Calculated properties

At the DFT-PBE level, Pd5Pt2Rh (I4/mmm) shows a cell volume V (16 atoms) of 242.9 Å³.